BaSrRhO3 in C2/m
functional: r²SCAN
Rh magnetic moment: 0.58 Bohr magnetons

Ti6VNi5 in P2/m
functional: r²SCAN
V magnetic moment: -1.80 Bohr magnetons

Tl2LaCeS4 in P2/m
functional: r2SCAN+rVV10
Ce magnetic moment: 0.99 Bohr magnetons

Cs3CaNp3S8 in R-3m
functional: r2SCAN+rVV10
Np magnetic moment: 3.20 Bohr magnetons

Ca2NiVO6 in P21/m
functional: r2SCAN+U
Ni magnetic moment: 1.20 Bohr magnetons
V magnetic moment: 0.09 Bohr magnetons

LaNiTeO6 in C2
functional: r2SCAN+U
Ni magnetic moment: 0.99 Bohr magnetons

Mg16FeAl12 in R3m
functional: r²SCAN
Fe magnetic moment: 2.73 Bohr magnetons

SnV6O12 in R-3
functional: r2SCAN+U
V magnetic moment: 1.36 Bohr magnetons

NaCeP2S6 in P-1
functional: r²SCAN
Ce magnetic moment: 0.99 Bohr magnetons

SrNi4In in F-43m
functional: r²SCAN
Sr magnetic moment: -0.03 Bohr magnetons
Ni magnetic moment: 0.26 Bohr magnetons

BaIr3Zn2 in P6/mmm
functional: r²SCAN
Ir magnetic moment: 0.26 Bohr magnetons

Ba2EuCmO6 in Fm-3m
functional: r²SCAN
Eu magnetic moment: 5.82 Bohr magnetons
magnetic moment per Cm site: 5.14 Bohr magnetons
O magnetic moment: -0.15 Bohr magnetons

CsNa4Ag3F12 in Im-3
functional: r²SCAN
Ag magnetic moment: 0.37 Bohr magnetons
F magnetic moment: 0.07 Bohr magnetons

ZnTiV(PO4)3 in Cc
functional: r2SCAN+U
V magnetic moment: 1.49 Bohr magnetons

NaTlMn2I8 in P-3
functional: r2SCAN+U+rVV10
Mn magnetic moment: 4.36 Bohr magnetons

La3CoZn2 in Pnma
functional: r²SCAN
Co magnetic moment: 0.07 Bohr magnetons